{"compound": "PoTe2O6", "space_group": "P21/c", "method": "r2SCAN+D4", "unit cell volume (18 atoms) [Å³]": 247.7}
{"compound": "monoclinic TlAg2", "space_group": "Cm, #8", "method": "BEEF-vdW", "volume of the unit cell (12 atoms) [Å³]": 279.5}
{"compound": "monoclinic UCdLi2S4", "space_group": "P2/m, #10", "method": "r²SCAN", "unit-cell volume (8 atoms) [Å³]": 160.3}
{"compound": "orthorhombic ZrCo2Si2", "space_group": "Fmmm, #69", "method": "PET-OMat-S (machine-learned potential)", "volume of the conventional unit cell (20 atoms) [Å³]": 271.2}